Computed values

With HSE06 + SOC, we obtain for valence-band holes in NbSbO4 (#52) a Seebeck coefficient at 900 K and a carrier concentration of 1e+18 cm⁻³ of 763 uV/K, a Seebeck coefficient at 900 K and a carrier concentration of 1e+19 cm⁻³ of 565 uV/K, a Seebeck coefficient at 900 K and a carrier concentration of 1e+20 cm⁻³ of 366 uV/K and a Seebeck coefficient at 900 K and a carrier concentration of 1e+21 cm⁻³ of 168 uV/K. With r2SCAN + SOC, we obtain for free carriers (electrons) in TaCuO3 (#12) a Seebeck coefficient at 900 K and a carrier concentration of 1e+18 cm⁻³ of -780 uV/K, a Seebeck coefficient at 900 K and a carrier concentration of 1e+19 cm⁻³ of -583 uV/K, a Seebeck coefficient at 900 K and a carrier concentration of 1e+20 cm⁻³ of -384 uV/K and a Seebeck coefficient at 900 K and a carrier concentration of 1e+21 cm⁻³ of -179 uV/K. Calculations on valence-band holes in Ca3SiO (#62) with r2SCAN + SOC (remark: The undoped crystal's own electrons and holes change the coefficient by 10 μV/K or more up to 10¹⁸ per cm³ at 600 K and up to 10¹⁹ at 900 K, and the second set's often at heavier doping and lower temperature too. Those values hang on the gap, and on giving electrons and holes the same relaxation time. r2SCAN usually makes a gap too narrow. HSE06 gives these bands a gap of 0.62 eV) yield a Seebeck coefficient at 900 K and a carrier concentration of 1e+18 cm⁻³ of 80 uV/K, a Seebeck coefficient at 900 K and a carrier concentration of 1e+19 cm⁻³ of 243 uV/K, a Seebeck coefficient at 900 K and a carrier concentration of 1e+20 cm⁻³ of 184 uV/K and a Seebeck coefficient at 900 K and a carrier concentration of 1e+21 cm⁻³ of 70 uV/K. Calculations on free carriers (electrons) in PtSrGe3 (#107) with HSE06 + SOC yield a Seebeck coefficient at 900 K and a carrier concentration of 1e+18 cm⁻³ of -9 uV/K, a Seebeck coefficient at 900 K and a carrier concentration of 1e+19 cm⁻³ of -9 uV/K, a Seebeck coefficient at 900 K and a carrier concentration of 1e+20 cm⁻³ of -9 uV/K and a Seebeck coefficient at 900 K and a carrier concentration of 1e+21 cm⁻³ of -10 uV/K. Calculations on free carriers (electrons) in SnRb2As2 (#72) with r2SCAN + SOC yield a Seebeck coefficient at 900 K and a carrier concentration of 1e+18 cm⁻³ of -743 uV/K, a Seebeck coefficient at 900 K and a carrier concentration of 1e+19 cm⁻³ of -552 uV/K, a Seebeck coefficient at 900 K and a carrier concentration of 1e+20 cm⁻³ of -358 uV/K and a Seebeck coefficient at 900 K and a carrier concentration of 1e+21 cm⁻³ of -172 uV/K. Calculations on holes in Al2CO (R-3m) with r2SCAN + SOC (remark: The undoped crystal's own electrons and holes change the coefficient by 10 μV/K or more up to 10¹⁸ per cm³ at 900 K, and the second set's often at heavier doping and lower temperature too. Those values hang on the gap, and on giving electrons and holes the same relaxation time. r2SCAN usually makes a gap too narrow. HSE06 gives these bands a gap of 1.76 eV) yield a Seebeck coefficient at 900 K and a carrier concentration of 1e+18 cm⁻³ of 695 uV/K, a Seebeck coefficient at 900 K and a carrier concentration of 1e+19 cm⁻³ of 507 uV/K, a Seebeck coefficient at 900 K and a carrier concentration of 1e+20 cm⁻³ of 308 uV/K and a Seebeck coefficient at 900 K and a carrier concentration of 1e+21 cm⁻³ of 114 uV/K. Calculations on valence-band holes in PdRuZr2Sb2 (#122) with HSE06 + SOC yield a Seebeck coefficient at 900 K and a carrier concentration of 1e+18 cm⁻³ of 709 uV/K, a Seebeck coefficient at 900 K and a carrier concentration of 1e+19 cm⁻³ of 558 uV/K, a Seebeck coefficient at 900 K and a carrier concentration of 1e+20 cm⁻³ of 365 uV/K and a Seebeck coefficient at 900 K and a carrier concentration of 1e+21 cm⁻³ of 196 uV/K. With r2SCAN + SOC, we obtain for holes in ZrCuSiP (P4/nmm) (remark: The undoped crystal's own electrons and holes change the coefficient by 10 μV/K or more up to 10²¹ per cm³ at 300 K, up to 10²¹ at 600 K and up to 10²¹ at 900 K, and the second set's often at heavier doping and lower temperature too. Those values, of which some even have their sign reversed, hang on the overlap, and on giving electrons and holes the same relaxation time. r2SCAN can close a real gap. HSE06 gives these bands no gap) a Seebeck coefficient at 900 K and a carrier concentration of 1e+18 cm⁻³ of -16 uV/K, a Seebeck coefficient at 900 K and a carrier concentration of 1e+19 cm⁻³ of -16 uV/K, a Seebeck coefficient at 900 K and a carrier concentration of 1e+20 cm⁻³ of -16 uV/K and a Seebeck coefficient at 900 K and a carrier concentration of 1e+21 cm⁻³ of -9 uV/K. Calculations on valence-band holes in BeZnSe2 (#8) with r2SCAN + SOC yield a Seebeck coefficient at 900 K and a carrier concentration of 1e+18 cm⁻³ of 654 uV/K, a Seebeck coefficient at 900 K and a carrier concentration of 1e+19 cm⁻³ of 456 uV/K, a Seebeck coefficient at 900 K and a carrier concentration of 1e+20 cm⁻³ of 270 uV/K and a Seebeck coefficient at 900 K and a carrier concentration of 1e+21 cm⁻³ of 122 uV/K. Calculations on free carriers (electrons) in Sn2CdBeAs4 (#82) with HSE06 + SOC yield a Seebeck coefficient at 900 K and a carrier concentration of 1e+18 cm⁻³ of -456 uV/K, a Seebeck coefficient at 900 K and a carrier concentration of 1e+19 cm⁻³ of -290 uV/K and a Seebeck coefficient at 900 K and a carrier concentration of 1e+20 cm⁻³ of -158 uV/K. Calculations on holes in Ba3Sc2O6 (I4/mmm) with HSE06 + SOC yield a Seebeck coefficient at 900 K and a carrier concentration of 1e+18 cm⁻³ of 750 uV/K, a Seebeck coefficient at 900 K and a carrier concentration of 1e+19 cm⁻³ of 552 uV/K, a Seebeck coefficient at 900 K and a carrier concentration of 1e+20 cm⁻³ of 356 uV/K and a Seebeck coefficient at 900 K and a carrier concentration of 1e+21 cm⁻³ of 175 uV/K. With r2SCAN + SOC, we obtain for free carriers (electrons) in LaOBr (lanthanum oxide bromide) (#129) a Seebeck coefficient at 900 K and a carrier concentration of 1e+18 cm⁻³ of -625 uV/K, a Seebeck coefficient at 900 K and a carrier concentration of 1e+19 cm⁻³ of -427 uV/K, a Seebeck coefficient at 900 K and a carrier concentration of 1e+20 cm⁻³ of -235 uV/K and a Seebeck coefficient at 900 K and a carrier concentration of 1e+21 cm⁻³ of -75 uV/K.